Computed values

According to r2SCAN, NiCo5S8 in F-43m has a heat capacity at 50 K and constant volume of 35 J/(mol K), a heat capacity at 100 K and constant volume of 130 J/(mol K), a heat capacity at 200 K and constant volume of 258 J/(mol K), a heat capacity at 298 K and constant volume of 302 J/(mol K), a heat capacity at 600 K and constant volume of 336 J/(mol K) and a heat capacity at 1000 K and constant volume of 344 J/(mol K). At the r2SCAN level, WRu7 in P-6m2 shows a heat capacity at 50 K and constant volume of 32.8 J/(mol K), a heat capacity at 100 K and constant volume of 112.0 J/(mol K), a heat capacity at 200 K and constant volume of 170.4 J/(mol K), a heat capacity at 298 K and constant volume of 185.6 J/(mol K), a heat capacity at 600 K and constant volume of 196.0 J/(mol K) and a heat capacity at 1000 K and constant volume of 198.4 J/(mol K). At the r2SCAN level, MgIn₂N₂ in R3̄m shows a heat capacity at 50 K and constant volume of 20.0 J/(mol K), a heat capacity at 100 K and constant volume of 50.0 J/(mol K), a heat capacity at 200 K and constant volume of 87.0 J/(mol K), a heat capacity at 298 K and constant volume of 103.5 J/(mol K), a heat capacity at 600 K and constant volume of 118.5 J/(mol K) and a heat capacity at 1000 K and constant volume of 122.5 J/(mol K). At the r2SCAN level, Na₃Rh(NO₂)₆ in R3̄m shows a heat capacity at 50 K and constant volume of 84 J/(mol K), a heat capacity at 100 K and constant volume of 198 J/(mol K), a heat capacity at 200 K and constant volume of 312 J/(mol K), a heat capacity at 298 K and constant volume of 367 J/(mol K), a heat capacity at 600 K and constant volume of 462 J/(mol K) and a heat capacity at 1000 K and constant volume of 508 J/(mol K).